DFT results

Task: estimate the r2SCAN+SOC result for electrons in Ba4CaF10 (I4/m).
Answer: thermoelectric power (TEP) at 600 K with doping of 1e+18 per cubic centimetre -530 uV/K, thermoelectric power (TEP) at 600 K with doping of 1e+19 per cubic centimetre -335 uV/K, thermoelectric power (TEP) at 600 K with doping of 1e+20 per cubic centimetre -168 uV/K and thermoelectric power (TEP) at 600 K with doping of 1e+21 per cubic centimetre -70 uV/K

Q: What does HSE06+SOC give for n-type carriers in cubic YNaK2F6?
A: The thermoelectric power (TEP) at 600 K with doping of 1e+18 per cubic centimetre is -508 uV/K, the thermoelectric power (TEP) at 600 K with doping of 1e+19 per cubic centimetre is -312 uV/K and the thermoelectric power (TEP) at 600 K with doping of 1e+20 per cubic centimetre is -135 uV/K.

Task: estimate the r2SCAN+SOC result for holes in CsLuCdTe3 (Cmcm).
Answer: thermoelectric power (TEP) at 600 K with doping of 1e+18 per cubic centimetre 522 uV/K, thermoelectric power (TEP) at 600 K with doping of 1e+19 per cubic centimetre 327 uV/K, thermoelectric power (TEP) at 600 K with doping of 1e+20 per cubic centimetre 153 uV/K and thermoelectric power (TEP) at 600 K with doping of 1e+21 per cubic centimetre 41 uV/K

Task: estimate the HSE06+SOC result for holes in GaAlTe2 (P-6m2).
Answer: thermoelectric power (TEP) at 600 K with doping of 1e+18 per cubic centimetre 474 uV/K, thermoelectric power (TEP) at 600 K with doping of 1e+19 per cubic centimetre 280 uV/K and thermoelectric power (TEP) at 600 K with doping of 1e+20 per cubic centimetre 111 uV/K

Task: estimate the r2SCAN+SOC result for positive charge carriers (holes) in barium osmium hydride (Ba2OsH6) (No. 225).
Answer: thermoelectric power (TEP) at 600 K with doping of 1e+18 per cubic centimetre 741 uV/K, thermoelectric power (TEP) at 600 K with doping of 1e+19 per cubic centimetre 543 uV/K, thermoelectric power (TEP) at 600 K with doping of 1e+20 per cubic centimetre 345 uV/K and thermoelectric power (TEP) at 600 K with doping of 1e+21 per cubic centimetre 154 uV/K

Task: estimate the r2SCAN+SOC result for positive charge carriers (holes) in Zn2Na2Si2O7 (No. 40).
Answer: thermoelectric power (TEP) at 600 K with doping of 1e+18 per cubic centimetre 804 uV/K, thermoelectric power (TEP) at 600 K with doping of 1e+19 per cubic centimetre 605 uV/K, thermoelectric power (TEP) at 600 K with doping of 1e+20 per cubic centimetre 407 uV/K and thermoelectric power (TEP) at 600 K with doping of 1e+21 per cubic centimetre 208 uV/K

Q: What does HSE06+SOC give for n-type carriers in Pb5I2F8 (No. 160)?
A: The thermoelectric power (TEP) at 600 K with doping of 1e+18 per cubic centimetre is -678 uV/K, the thermoelectric power (TEP) at 600 K with doping of 1e+19 per cubic centimetre is -479 uV/K, the thermoelectric power (TEP) at 600 K with doping of 1e+20 per cubic centimetre is -280 uV/K and the thermoelectric power (TEP) at 600 K with doping of 1e+21 per cubic centimetre is -80 uV/K.

Q: What does r2SCAN+SOC give for positive charge carriers (holes) in zinc oxide (ZnO) (No. 186) (remark: The undoped crystal's own electrons and holes change the coefficient by 10 μV/K or more up to 10¹⁸ per cm³ at 900 K, and the second set's often at heavier doping and lower temperature too. Those values hang on the gap, and on giving electrons and holes the same relaxation time. r2SCAN usually makes a gap too narrow)?
A: The thermoelectric power (TEP) at 600 K with doping of 1e+18 per cubic centimetre is 743 uV/K, the thermoelectric power (TEP) at 600 K with doping of 1e+19 per cubic centimetre is 545 uV/K, the thermoelectric power (TEP) at 600 K with doping of 1e+20 per cubic centimetre is 349 uV/K and the thermoelectric power (TEP) at 600 K with doping of 1e+21 per cubic centimetre is 170 uV/K.

Task: estimate the r2SCAN+SOC result for positive charge carriers (holes) in InSiTe3 (No. 12) (remark: The undoped crystal's own electrons and holes change the coefficient by 10 μV/K or more up to 10¹⁸ per cm³ at 600 K and up to 10¹⁹ at 900 K, and the second set's often at heavier doping and lower temperature too. Those values, of which some even have their sign reversed, hang on the gap, and on giving electrons and holes the same relaxation time. r2SCAN usually makes a gap too narrow. HSE06 gives these bands a gap of 0.91 eV).
Answer: thermoelectric power (TEP) at 600 K with doping of 1e+18 per cubic centimetre 574 uV/K, thermoelectric power (TEP) at 600 K with doping of 1e+19 per cubic centimetre 410 uV/K, thermoelectric power (TEP) at 600 K with doping of 1e+20 per cubic centimetre 232 uV/K and thermoelectric power (TEP) at 600 K with doping of 1e+21 per cubic centimetre 89 uV/K

Q: What does r2SCAN+SOC give for positive charge carriers (holes) in TmPb2SbO6 (No. 148)?
A: The thermoelectric power (TEP) at 600 K with doping of 1e+18 per cubic centimetre is 731 uV/K, the thermoelectric power (TEP) at 600 K with doping of 1e+19 per cubic centimetre is 533 uV/K, the thermoelectric power (TEP) at 600 K with doping of 1e+20 per cubic centimetre is 337 uV/K and the thermoelectric power (TEP) at 600 K with doping of 1e+21 per cubic centimetre is 155 uV/K.

Task: estimate the HSE06+SOC result for holes in Y4C7 (P21/c).
Answer: thermoelectric power (TEP) at 600 K with doping of 1e+18 per cubic centimetre 96 uV/K, thermoelectric power (TEP) at 600 K with doping of 1e+19 per cubic centimetre 302 uV/K, thermoelectric power (TEP) at 600 K with doping of 1e+20 per cubic centimetre 142 uV/K and thermoelectric power (TEP) at 600 K with doping of 1e+21 per cubic centimetre 62 uV/K

Task: estimate the HSE06+SOC result for n-type carriers in As2SeS2 (No. 14).
Answer: thermoelectric power (TEP) at 600 K with doping of 1e+18 per cubic centimetre -534 uV/K, thermoelectric power (TEP) at 600 K with doping of 1e+19 per cubic centimetre -338 uV/K, thermoelectric power (TEP) at 600 K with doping of 1e+20 per cubic centimetre -154 uV/K and thermoelectric power (TEP) at 600 K with doping of 1e+21 per cubic centimetre -33 uV/K

Q: What does r2SCAN+SOC give for electrons in pyrochlore La2Ti2O7 (Fd-3m)?
A: The thermoelectric power (TEP) at 600 K with doping of 1e+18 per cubic centimetre is -732 uV/K, the thermoelectric power (TEP) at 600 K with doping of 1e+19 per cubic centimetre is -534 uV/K, the thermoelectric power (TEP) at 600 K with doping of 1e+20 per cubic centimetre is -342 uV/K and the thermoelectric power (TEP) at 600 K with doping of 1e+21 per cubic centimetre is -184 uV/K.

Q: What does HSE06+SOC give for n-type carriers in magnesium tungsten oxide (Mg3WO6) (No. 14)?
A: The thermoelectric power (TEP) at 600 K with doping of 1e+18 per cubic centimetre is -729 uV/K, the thermoelectric power (TEP) at 600 K with doping of 1e+19 per cubic centimetre is -531 uV/K, the thermoelectric power (TEP) at 600 K with doping of 1e+20 per cubic centimetre is -335 uV/K and the thermoelectric power (TEP) at 600 K with doping of 1e+21 per cubic centimetre is -152 uV/K.

Task: estimate the r2SCAN+SOC result for n-type carriers in Bi2O2Se (No. 139) (remark: The undoped crystal's own electrons and holes change the coefficient by 10 μV/K or more up to 10¹⁸ per cm³ at 600 K and up to 10¹⁹ at 900 K, and the second set's often at heavier doping and lower temperature too. Those values hang on the gap, and on giving electrons and holes the same relaxation time. r2SCAN usually makes a gap too narrow. HSE06 gives these bands a gap of 0.82 eV).
Answer: thermoelectric power (TEP) at 600 K with doping of 1e+18 per cubic centimetre -380 uV/K, thermoelectric power (TEP) at 600 K with doping of 1e+19 per cubic centimetre -214 uV/K and thermoelectric power (TEP) at 600 K with doping of 1e+20 per cubic centimetre -103 uV/K

Task: estimate the HSE06+SOC result for electrons in ZnBeS2 (Pna21).
Answer: thermoelectric power (TEP) at 600 K with doping of 1e+18 per cubic centimetre -677 uV/K, thermoelectric power (TEP) at 600 K with doping of 1e+19 per cubic centimetre -480 uV/K, thermoelectric power (TEP) at 600 K with doping of 1e+20 per cubic centimetre -288 uV/K and thermoelectric power (TEP) at 600 K with doping of 1e+21 per cubic centimetre -122 uV/K

Task: estimate the HSE06+SOC result for electrons in Mg3BN3 (P4/mmm).
Answer: thermoelectric power (TEP) at 600 K with doping of 1e+18 per cubic centimetre -447 uV/K, thermoelectric power (TEP) at 600 K with doping of 1e+19 per cubic centimetre -254 uV/K and thermoelectric power (TEP) at 600 K with doping of 1e+20 per cubic centimetre -96 uV/K

Task: estimate the r2SCAN+SOC result for electrons in LuBiO3 (Pnma).
Answer: thermoelectric power (TEP) at 600 K with doping of 1e+18 per cubic centimetre -734 uV/K, thermoelectric power (TEP) at 600 K with doping of 1e+19 per cubic centimetre -536 uV/K, thermoelectric power (TEP) at 600 K with doping of 1e+20 per cubic centimetre -340 uV/K and thermoelectric power (TEP) at 600 K with doping of 1e+21 per cubic centimetre -155 uV/K

Q: What does r2SCAN+SOC give for n-type carriers in lithium gallium tungsten oxide (LiGaW2O8) (No. 13) (remark: The electrons are so heavy that they may hop rather than move in bands, which the calculation assumes)?
A: The thermoelectric power (TEP) at 600 K with doping of 1e+18 per cubic centimetre is -778 uV/K, the thermoelectric power (TEP) at 600 K with doping of 1e+19 per cubic centimetre is -580 uV/K, the thermoelectric power (TEP) at 600 K with doping of 1e+20 per cubic centimetre is -382 uV/K and the thermoelectric power (TEP) at 600 K with doping of 1e+21 per cubic centimetre is -186 uV/K.

Task: estimate the r2SCAN+SOC result for electrons in Li4WO5 (P-1).
Answer: thermoelectric power (TEP) at 600 K with doping of 1e+18 per cubic centimetre -794 uV/K, thermoelectric power (TEP) at 600 K with doping of 1e+19 per cubic centimetre -596 uV/K, thermoelectric power (TEP) at 600 K with doping of 1e+20 per cubic centimetre -397 uV/K and thermoelectric power (TEP) at 600 K with doping of 1e+21 per cubic centimetre -197 uV/K

Q: What does HSE06+SOC give for holes in Sr2YSbO6 (P21/c) (remark: The holes are so heavy that they may hop rather than move in bands, which the calculation assumes)?
A: The thermoelectric power (TEP) at 600 K with doping of 1e+18 per cubic centimetre is 859 uV/K, the thermoelectric power (TEP) at 600 K with doping of 1e+19 per cubic centimetre is 660 uV/K, the thermoelectric power (TEP) at 600 K with doping of 1e+20 per cubic centimetre is 462 uV/K and the thermoelectric power (TEP) at 600 K with doping of 1e+21 per cubic centimetre is 266 uV/K.

Q: What does HSE06+SOC give for positive charge carriers (holes) in CaGe2O5 (No. 2)?
A: The thermoelectric power (TEP) at 600 K with doping of 1e+18 per cubic centimetre is 780 uV/K, the thermoelectric power (TEP) at 600 K with doping of 1e+19 per cubic centimetre is 582 uV/K, the thermoelectric power (TEP) at 600 K with doping of 1e+20 per cubic centimetre is 383 uV/K and the thermoelectric power (TEP) at 600 K with doping of 1e+21 per cubic centimetre is 187 uV/K.

Q: What does HSE06+SOC give for electrons in Mg3Nb2O8 (C2/m)?
A: The thermoelectric power (TEP) at 600 K with doping of 1e+18 per cubic centimetre is -785 uV/K, the thermoelectric power (TEP) at 600 K with doping of 1e+19 per cubic centimetre is -587 uV/K, the thermoelectric power (TEP) at 600 K with doping of 1e+20 per cubic centimetre is -390 uV/K and the thermoelectric power (TEP) at 600 K with doping of 1e+21 per cubic centimetre is -202 uV/K.

Task: estimate the r2SCAN+SOC result for holes in ZnTiTeO6 (P-31c) (remark: The holes are so heavy that they may hop rather than move in bands, which the calculation assumes).
Answer: thermoelectric power (TEP) at 600 K with doping of 1e+18 per cubic centimetre 864 uV/K, thermoelectric power (TEP) at 600 K with doping of 1e+19 per cubic centimetre 666 uV/K, thermoelectric power (TEP) at 600 K with doping of 1e+20 per cubic centimetre 467 uV/K and thermoelectric power (TEP) at 600 K with doping of 1e+21 per cubic centimetre 268 uV/K

Task: estimate the r2SCAN+SOC result for positive charge carriers (holes) in silver indium hafnium sulfide (AgInHfS4) (No. 74) (remark: The undoped crystal's own electrons and holes change the coefficient by 10 μV/K or more up to 10¹⁸ per cm³ at 900 K, and the second set's often at heavier doping and lower temperature too. Those values hang on the gap, and on giving electrons and holes the same relaxation time. r2SCAN usually makes a gap too narrow. HSE06 gives these bands a gap of 1.55 eV).
Answer: thermoelectric power (TEP) at 600 K with doping of 1e+18 per cubic centimetre 708 uV/K, thermoelectric power (TEP) at 600 K with doping of 1e+19 per cubic centimetre 511 uV/K, thermoelectric power (TEP) at 600 K with doping of 1e+20 per cubic centimetre 320 uV/K and thermoelectric power (TEP) at 600 K with doping of 1e+21 per cubic centimetre 148 uV/K

Task: estimate the r2SCAN+SOC result for holes in LaAlGe (I41md) (remark: The undoped crystal's own electrons and holes change the coefficient by 10 μV/K or more up to 10²⁰ per cm³ at 300 K, up to 10²¹ at 600 K and up to 10²¹ at 900 K, and the second set's often at heavier doping and lower temperature too. Those values, of which some even have their sign reversed, hang on the overlap, and on giving electrons and holes the same relaxation time. r2SCAN can close a real gap. HSE06 gives these bands no gap).
Answer: thermoelectric power (TEP) at 600 K with doping of 1e+18 per cubic centimetre 1 uV/K, thermoelectric power (TEP) at 600 K with doping of 1e+19 per cubic centimetre 3 uV/K, thermoelectric power (TEP) at 600 K with doping of 1e+20 per cubic centimetre 20 uV/K and thermoelectric power (TEP) at 600 K with doping of 1e+21 per cubic centimetre 65 uV/K

Task: estimate the HSE06+SOC result for n-type carriers in Ba3In2P4O16 (No. 14).
Answer: thermoelectric power (TEP) at 600 K with doping of 1e+18 per cubic centimetre -495 uV/K, thermoelectric power (TEP) at 600 K with doping of 1e+19 per cubic centimetre -299 uV/K and thermoelectric power (TEP) at 600 K with doping of 1e+20 per cubic centimetre -126 uV/K

Q: What does HSE06+SOC give for positive charge carriers (holes) in magnesium indium fluoride (MgInF3) (No. 12)?
A: The thermoelectric power (TEP) at 600 K with doping of 1e+18 per cubic centimetre is 727 uV/K, the thermoelectric power (TEP) at 600 K with doping of 1e+19 per cubic centimetre is 529 uV/K and the thermoelectric power (TEP) at 600 K with doping of 1e+20 per cubic centimetre is 332 uV/K.

Q: What does HSE06+SOC give for n-type carriers in Zn2Cd2Te3Se (No. 5)?
A: The thermoelectric power (TEP) at 600 K with doping of 1e+18 per cubic centimetre is -308 uV/K, the thermoelectric power (TEP) at 600 K with doping of 1e+19 per cubic centimetre is -135 uV/K and the thermoelectric power (TEP) at 600 K with doping of 1e+20 per cubic centimetre is -43 uV/K.

Q: What does HSE06+SOC give for positive charge carriers (holes) in SnBe2GeAs4 (No. 82)?
A: The thermoelectric power (TEP) at 600 K with doping of 1e+18 per cubic centimetre is 520 uV/K, the thermoelectric power (TEP) at 600 K with doping of 1e+19 per cubic centimetre is 329 uV/K, the thermoelectric power (TEP) at 600 K with doping of 1e+20 per cubic centimetre is 166 uV/K and the thermoelectric power (TEP) at 600 K with doping of 1e+21 per cubic centimetre is 64 uV/K.

Task: estimate the HSE06+SOC result for positive charge carriers (holes) in CaB4O6F2 (No. 2) (remark: The holes are so heavy that they may hop rather than move in bands, which the calculation assumes).
Answer: thermoelectric power (TEP) at 600 K with doping of 1e+18 per cubic centimetre 822 uV/K, thermoelectric power (TEP) at 600 K with doping of 1e+19 per cubic centimetre 624 uV/K, thermoelectric power (TEP) at 600 K with doping of 1e+20 per cubic centimetre 425 uV/K and thermoelectric power (TEP) at 600 K with doping of 1e+21 per cubic centimetre 222 uV/K

Q: What does r2SCAN+SOC give for electrons in KSnAs (P63mc) (remark: The undoped crystal's own electrons and holes change the coefficient by 10 μV/K or more up to 10¹⁸ per cm³ at 900 K, and the second set's often at heavier doping and lower temperature too. Those values hang on the gap, and on giving electrons and holes the same relaxation time. r2SCAN usually makes a gap too narrow. HSE06 gives these bands a gap of 0.87 eV)?
A: The thermoelectric power (TEP) at 600 K with doping of 1e+18 per cubic centimetre is -435 uV/K, the thermoelectric power (TEP) at 600 K with doping of 1e+19 per cubic centimetre is -278 uV/K, the thermoelectric power (TEP) at 600 K with doping of 1e+20 per cubic centimetre is -189 uV/K and the thermoelectric power (TEP) at 600 K with doping of 1e+21 per cubic centimetre is -79 uV/K.